First-principles data

## rhombohedral BaCd(SeO4)2 (R-3)
r2SCAN meta-GGA results
5p-projected electron count per Ba site in the occupied bands: 6.0
DOS-weighted average of E − E_VBM over occupied Ba 5p states: -10.10 eV
4d-projected electron count per Cd site in the occupied bands: 9.9
DOS-weighted average of E − E_VBM over occupied Cd 4d states: -5.47 eV
4p-projected electron count per Se site in the occupied bands: 1.4
DOS-weighted average of E − E_VBM over occupied Se 4p states: -4.99 eV

## orthorhombic La3Zn3Ge2 (Cmcm)
r2SCAN meta-GGA results
5d-projected electron count per La site in the occupied bands: 2.3
La 5d-band center vs. EF (occupied states): -1.74 eV
4f-projected electron count per La site in the occupied bands: 0.1
La 4f-band center vs. EF (occupied states): -1.43 eV
3d-projected electron count per Zn site in the occupied bands: 9.9
Zn 3d-band center vs. EF (occupied states): -7.23 eV

## monoclinic Rb6AuI2Br3 (C2/m)
r2SCAN+rVV10 results
4p-projected electron count per Br site in the occupied bands: 5.8
DOS-weighted average of E − E_VBM over occupied Br 4p states: -1.47 eV

## hexagonal Mn4Cu2Ga3 (P-6m2)
r2SCAN meta-GGA results
4p-projected electron count per Ga site in the occupied bands: 2.9
Ga 4p-band center vs. EF (occupied states): -3.41 eV

## Ba2Ag3AuIn4 (P-4m2)
r2SCAN meta-GGA results
5p-projected electron count per Ba site in the occupied bands: 6.0
Ba 5p-band center vs. EF (occupied states): -13.80 eV
4d-projected electron count per Ag site in the occupied bands: 9.8
Ag 4d-band center vs. EF (occupied states): -5.00 eV
5d-projected electron count per Au site in the occupied bands: 9.7
Au 5d-band center vs. EF (occupied states): -4.59 eV

## orthorhombic PdCu4Ag (Cmmm)
r2SCAN meta-GGA results
4d-projected electron count per Pd site in the occupied bands: 9.5
Pd 4d-band center vs. EF (occupied states): -2.76 eV
3d-projected electron count per Cu site in the occupied bands: 9.8
Cu 3d-band center vs. EF (occupied states): -2.67 eV
4d-projected electron count per Ag site in the occupied bands: 9.8
Ag 4d-band center vs. EF (occupied states): -5.07 eV

## monoclinic Gd4NiO4Se4 (C2/m)
r2SCAN meta-GGA results
2p-projected electron count per O site in the occupied bands: 4.9
DOS-weighted average of E − E_VBM over occupied O 2p states: -3.93 eV
4p-projected electron count per Se site in the occupied bands: 4.5
DOS-weighted average of E − E_VBM over occupied Se 4p states: -2.69 eV

## cubic MgIrZn2 (Fm-3m)
r2SCAN meta-GGA results
5d-projected electron count per Ir site in the occupied bands: 8.7
Ir 5d-band center vs. EF (occupied states): -2.58 eV
3d-projected electron count per Zn site in the occupied bands: 10
Zn 3d-band center vs. EF (occupied states): -7.62 eV

## trigonal Y3SI7 (P3m1)
r2SCAN+rVV10 results
4d-projected electron count per Y site in the occupied bands: 1.8
3p-projected electron count per S site in the occupied bands: 4.7
DOS-weighted average of E − E_VBM over occupied S 3p states: -1.60 eV
5p-projected electron count per I site in the occupied bands: 5.3
DOS-weighted average of E − E_VBM over occupied I 5p states: -1.44 eV